First-principles data

Calculations on Nb5Cd in Cmmm with PET-MAD-S 1.6 (machine-learned potential) yield a unit cell volume (Z = 2) of 221.9 Å³ and a volume per atom of 18.49 Å³.
Calculations on sphalerite zinc monoselenide with rVV10 yield a volume of the unit cell (Z = 4) of 191.4 Å³.
Calculations on Ca$_4$Zr$_3$O$_{10}$ in Pbca with r2SCAN yield a unit cell volume of 903.7 Å³ and a number of atoms in the cell of 68.
With r2SCAN, we obtain for Hf$_2$CN in R-3m a unit cell volume (hexagonal axes, 12 atoms) of 144.7 Å³.
With PBE, we obtain for calcium dicarbide-I in I4/mmm a unit cell volume (6 atoms) of 96.46 Å³.
With r2SCAN, we obtain for Zr2Ta2CoIrSi4 in C222 (remark: doubtful) a unit cell volume (20 atoms) of 324.1 Å³ and a volume per atom of 16.21 Å³.
Calculations on Hf$_3$SiC in Pm-3m with LDA yield a conventional cell volume of 81.90 Å³ and a number of atoms in the cell of 5.
With r2SCAN, we obtain for CuMnInTe$_3$ in Cc a conventional cell volume (Z = 4) of 737.0 Å³.
Calculations on PbIBr in Pnma with r²SCAN+rVV10 yield a unit cell volume (Z = 4) of 392.9 Å³.
Calculations on Ti$_5$Ru$_4$Al in P4/mmm with r2SCAN yield a cell volume of 147.0 Å³ and a number of formula units Z of 1.
Calculations on Ca$_3$ZnGe$_5$O$_{14}$ in P321 with r2SCAN yield a unit cell volume (Z = 1) of 282.0 Å³.
Calculations on HgZn$_3$S$_3$Se in Cm with Stillinger-Weber (force field) yield a conventional cell volume of 346.6 Å³, a number of atoms in the cell of 16 and a volume per atom of 21.66 Å³.